Calculated properties

Compound  Symmetry  Functional  Result
BaSrZrTiO6  Pmmm  MACE-MPA-0 (machine-learned potential)  unit-cell volume 138.6 Å³; number of formula units Z 1
TiFeSr$_{2}$O$_{6}$  P4/mmm  r2SCAN+U  unit cell volume 234.0 Å³; number of atoms in the cell 20